Formula & Symmetry & Method & Valence split off energy [eV] & Valence spin splitting [meV] & Valence spin splitting coefficient α [eV Å] & Conduction spin splitting [meV] & Conduction spin splitting coefficient α [eV Å] \\
\hline
actinium oxybromide & P4/nmm, no. 129 & r²SCAN+SOC & 0.50 & 0.00 & 0.00 & 0.00 & 0.00 \\